As2CaF2Fe2Sr in P4mm, #99, 600 K
functional: r2SCAN
lattice thermal conductivity along the a axis within a single 100 nm grain: 2.4 W/mK
b-axis lattice thermal conductivity of a single 100 nm grain: 2.4 W/mK
c-axis lattice thermal conductivity of a single 100 nm grain: 1.2 W/mK

BaFe2O4 (barium monoferrite) in Cmc21, #36, 300 K
functional: r²SCAN+U
lattice thermal conductivity along the a axis within a single 100 nm grain: 1.6 W/mK
b-axis lattice thermal conductivity of a single 100 nm grain: 1.5 W/mK
c-axis lattice thermal conductivity of a single 100 nm grain: 1.8 W/mK

Sr3P4O13 in P-1, at 300 K
functional: r2SCAN
lattice thermal conductivity along the a axis within a single 100 nm grain: 0.87 W/mK
b-axis lattice thermal conductivity of a single 100 nm grain: 0.95 W/mK
c-axis lattice thermal conductivity of a single 100 nm grain: 0.89 W/mK

AgNd3S7Si in P63, #173, 300 K
functional: r2SCAN
lattice thermal conductivity along the a axis within a single 100 nm grain: 1.1 W/mK
b-axis lattice thermal conductivity of a single 100 nm grain: 1.1 W/mK
c-axis lattice thermal conductivity of a single 100 nm grain: 2.6 W/mK

La2MnS6Zr in P21/c, #14, 300 K
functional: r2SCAN
lattice thermal conductivity along the a axis within a single 100 nm grain: 1.1 W/mK
b-axis lattice thermal conductivity of a single 100 nm grain: 1.3 W/mK
c-axis lattice thermal conductivity of a single 100 nm grain: 1.2 W/mK

F6InSc in R-3, #148, 300 K
functional: r2SCAN
lattice thermal conductivity along the a axis within a single 100 nm grain: 2.5 W/mK
b-axis lattice thermal conductivity of a single 100 nm grain: 2.5 W/mK
c-axis lattice thermal conductivity of a single 100 nm grain: 3.3 W/mK

Ba2Ga2MgP4 in C2/m, #12, 300 K
functional: r2SCAN
lattice thermal conductivity along the a axis within a single 100 nm grain: 0.97 W/mK
b-axis lattice thermal conductivity of a single 100 nm grain: 2.1 W/mK
c-axis lattice thermal conductivity of a single 100 nm grain: 0.90 W/mK

BaGd2O7Sc2 in P42/mnm, #136, 600 K
functional: r2SCAN
lattice thermal conductivity along the a axis within a single 100 nm grain: 1.9 W/mK
b-axis lattice thermal conductivity of a single 100 nm grain: 1.9 W/mK
c-axis lattice thermal conductivity of a single 100 nm grain: 1.7 W/mK

Cs4O4Ru in C2/m, #12, 300 K
functional: r²SCAN+rVV10
lattice thermal conductivity along the a axis within a single 100 nm grain: 0.65 W/mK
b-axis lattice thermal conductivity of a single 100 nm grain: 0.95 W/mK
c-axis lattice thermal conductivity of a single 100 nm grain: 0.73 W/mK

Ba2B2O5 (barium pyroborate) in P-1, #2, 300 K
functional: r2SCAN
lattice thermal conductivity along the a axis within a single 100 nm grain: 1.4 W/mK
b-axis lattice thermal conductivity of a single 100 nm grain: 0.96 W/mK
c-axis lattice thermal conductivity of a single 100 nm grain: 1.1 W/mK

Ba3OTe2 in Pnma, #62, 300 K
functional: r²SCAN+rVV10
lattice thermal conductivity along the a axis within a single 100 nm grain: 0.72 W/mK
b-axis lattice thermal conductivity of a single 100 nm grain: 1.5 W/mK
c-axis lattice thermal conductivity of a single 100 nm grain: 0.63 W/mK

CuF6V in P-1, #2, 300 K
functional: r2SCAN
lattice thermal conductivity along the a axis within a single 100 nm grain: 3.5 W/mK
b-axis lattice thermal conductivity of a single 100 nm grain: 2.7 W/mK
c-axis lattice thermal conductivity of a single 100 nm grain: 5.0 W/mK